| compound | space group | method | valence spin splitting [meV] | valence spin splitting coefficient α [eV Å] | conduction spin splitting [meV] | conduction spin splitting coefficient α [eV Å] |
|---|---|---|---|---|---|---|
| C30H30N6O4 | P-1 | r2SCAN + SOC | 0.00 | 0.00 | 0.00 | 0.00 |